{"compound": "Ti3Se2Te4", "space_group": "P-3m1", "method": "PBEsol+DMFT", "Sommerfeld coefficient [mJ/(mol K²)]": 11.682}
{"compound": "CoNi12Ag3", "space_group": "P4/mmm", "method": "PBEsol+DMFT", "Sommerfeld coefficient [mJ/(mol K²)]": 312.2}
{"compound": "NiPdZn2As2", "space_group": "P-4m2", "method": "PBEsol+DMFT", "Sommerfeld coefficient [mJ/(mol K²)]": 5.232}
{"compound": "Ta4Mn3Fe", "space_group": "Pmmm", "method": "PBEsol+DMFT", "Sommerfeld coefficient [mJ/(mol K²)]": 16.928}
{"compound": "Sc6RuTe2", "space_group": "P-62m", "system": "-0.75% uniaxial strain along [1-100]", "method": "PBEsol+DMFT", "Sommerfeld coefficient [mJ/(mol K²)]": 26.307}
{"compound": "Co3Pt2PdNi2", "space_group": "Pmmm", "system": "uniaxial strain ε = +2.4% along [001]", "method": "PBEsol+DMFT", "Sommerfeld coefficient [mJ/(mol K²)]": 217.68}
{"compound": "Gd2MnFe2", "space_group": "Immm", "method": "PBEsol+DMFT", "Sommerfeld coefficient [mJ/(mol K²)]": 23.765}
{"compound": "IrCo4Ni3", "space_group": "P3m1", "method": "PBEsol+DMFT", "Sommerfeld coefficient [mJ/(mol K²)]": 96.24}
{"compound": "CoAgTe4", "space_group": "P2/m", "system": "at 1 GPa", "method": "PBEsol+DMFT", "Sommerfeld coefficient [mJ/(mol K²)]": 7.272}
{"compound": "V2WSi5Ge", "space_group": "C2", "method": "PBEsol+DMFT", "Sommerfeld coefficient [mJ/(mol K²)]": 11.790}
{"compound": "CaIrNiP2", "space_group": "I-4m2", "method": "PBEsol+DMFT", "Sommerfeld coefficient [mJ/(mol K²)]": 8.405}
{"compound": "YVGe", "space_group": "P4/nmm", "method": "PBEsol+DMFT", "Sommerfeld coefficient [mJ/(mol K²)]": 15.696}
{"compound": "TaRuCoMg", "space_group": "F-43m", "method": "PBEsol+DMFT", "Sommerfeld coefficient [mJ/(mol K²)]": 1.744}
{"compound": "TaRu2Al5", "space_group": "I4/mmm", "method": "PBEsol+DMFT", "Sommerfeld coefficient [mJ/(mol K²)]": 10.344}
{"compound": "MoPt2-type VPt2", "system": "(010) biaxial strain, ε = -2.25%", "method": "PBEsol+DMFT", "Sommerfeld coefficient [mJ/(mol K²)]": 5.565}
{"compound": "Pb2NiO3F", "space_group": "P4/nmm", "method": "PBEsol+DMFT", "Sommerfeld coefficient [mJ/(mol K²)]": 12.677}
{"compound": "Sc3CoPt2", "space_group": "P4/mmm", "system": "(001) biaxial strain, ε = +0.75%", "method": "PBEsol+DMFT", "Sommerfeld coefficient [mJ/(mol K²)]": 15.966}
{"compound": "Y2Pd2In", "system": "(100) thin film, thickness ≈ 8 Å, Ge substituted for the outermost Pd", "method": "PBEsol+DMFT", "Sommerfeld coefficient [mJ/(mol K²)]": 8.145}
{"compound": "SrFeN2", "space_group": "Cmce", "system": "+0.75% biaxial strain in the (100) plane", "method": "PBEsol+DMFT", "Sommerfeld coefficient [mJ/(mol K²)]": 12.748}
{"compound": "Fe2HfSi2", "space_group": "Pbcm", "system": "(010) surface, 6.9 Å thick layer", "method": "PBEsol+DMFT", "Sommerfeld coefficient [mJ/(mol K²)]": 34.430}
{"compound": "HfTaNbC2", "space_group": "Imm2", "method": "PBEsol+DMFT", "Sommerfeld coefficient [mJ/(mol K²)]": 3.485}
{"compound": "MgTaCo2", "space_group": "Fm-3m", "method": "PBEsol+DMFT", "Sommerfeld coefficient [mJ/(mol K²)]": 18.132}
{"compound": "VW3CN3", "space_group": "Amm2", "system": "at the lattice parameters of NbW3CN3", "method": "PBEsol+DMFT", "Sommerfeld coefficient [mJ/(mol K²)]": 9.432}
{"compound": "ω-Ti", "system": "uniaxial strain ε = -0.5% along [0001]", "method": "PBEsol+DMFT", "Sommerfeld coefficient [mJ/(mol K²)]": 2.230, "experimental value": "unstrained Ti (P63/mmc): Sommerfeld coefficient = 3.32 mJ/(mol K²) (normal state, low-temperature specific heat)"}